Simulation summary

formula; space group; functional; result
TiRhZn; P-3m1; MACE-MPA-0 (machine-learned potential); unit cell volume (6 atoms) 88.17 Å³
CaHf2O5; Cmcm; r2SCAN; "volume of the conventional unit cell 460.2 Å³; number of formula units Z 4"
GaAlNAs; Pmn21; r2SCAN; "cell volume V 124.8 Å³; number of atoms in the cell 8; volume per atom 15.60 Å³"
SrSn2S3; I4/mmm; LDA; "unit cell volume 288.6 Å³; number of atoms in the cell 12"
L12 NbZn3; Pm-3m; MACE-MPA-0 (machine-learned potential); "unit cell volume 61.39 Å³; number of atoms in the cell 4"
K5Na3S4; I-42m; HSEsol; "conventional cell volume 691.4 Å³; number of atoms in the cell 24"
ScRhSi; P-62m; r2SCAN; "conventional cell volume 141.2 Å³; number of atoms in the cell 9; volume per atom 15.69 Å³"
Zr2CP; P4/mmm; r2SCAN; unit cell volume (4 atoms) 63.54 Å³
C20H22O6; C2; r²SCAN+rVV10; "unit cell volume 801.6 Å³; number of formula units Z 2"
Zr3N4; Cmmm; r2SCAN; conventional cell volume (Z = 2) 189.0 Å³
MgNi2(BO3)2; Pnn2; r²SCAN+U; "unit cell volume 202.0 Å³; number of formula units Z 2"
MgPb2Sn2Se5; R3m; PBEsol; unit cell volume (hexagonal axes, Z = 3) 781.0 Å³